Compound & Symmetry & Theory & Remark & Mixing energy relative to Ba$_{3}$SrO$_{4}$ and Pb$_{3}$SrO$_{4}$ in the Cmmm structure [meV/atom] \\
\hline
Ba$_{2}$PbSrO$_{4}$ & Cmmm & MS0 & doubtful: the cell and its end members may not have kept one structure & -8.205 \\